DFT results

Q: What does r2SCAN meta-GGA give for ReNCl4 (I4, #79)?
A: The electronic permittivity by r2SCAN is 5.47.

Task: estimate the r2SCAN meta-GGA result for InAlSe3 (Cmc21).
Answer: electronic permittivity by r2SCAN 6.73

Task: estimate the r2SCAN meta-GGA result for CsZn2BO3F2 (R32, #155).
Answer: electronic permittivity by r2SCAN 2.31

Task: estimate the r2SCAN meta-GGA result for Rb2PO3F (Pnma).
Answer: electronic permittivity by r2SCAN 2.23

Task: estimate the r2SCAN meta-GGA result for scheelite-type TcNaO4.
Answer: electronic permittivity by r2SCAN 3.15

Task: estimate the r2SCAN meta-GGA result for dolomite-type MgCdC2O6.
Answer: electronic permittivity by r2SCAN 2.93

Task: estimate the r2SCAN meta-GGA result for Ba(OH)Cl (P63mc).
Answer: electronic permittivity by r2SCAN 2.68

Q: What does r2SCAN meta-GGA give for TlVTeO5 (Cc)?
A: The electronic permittivity by r2SCAN is 5.14.

Q: What does r2SCAN meta-GGA give for the potassium scandium telluride KScTe2 (R-3m, #166)?
A: The electronic permittivity by r2SCAN is 7.02.

Q: What does r2SCAN meta-GGA give for Hg2SiTe4 (I-4, #82)?
A: The electronic permittivity by r2SCAN is 11.37.

Task: estimate the r2SCAN meta-GGA result for the mercury zinc chloride HgZnCl4 (I-4, #82).
Answer: electronic permittivity by r2SCAN 3.34

Task: estimate the r2SCAN meta-GGA result for fergusonite LaNbO4 (C2/c).
Answer: electronic permittivity by r2SCAN 4.41